DFT results

r²SCAN+rVV10 gives tetragonal TiAl(101) covered by HfO2(011) (Pbca) (remark: this method missed its lab check) an out-of-plane static εr of the film of 20.1.
r2SCAN predicts that CaAl2Si2O7(OH)2·H2O [No. 63] has a dNN(H–O) of 0.97 Å, a dNN(Si–O) of 1.62 Å, a dNN(Al–O) of 1.87 Å and a dNN(Ca–O) of 2.38 Å.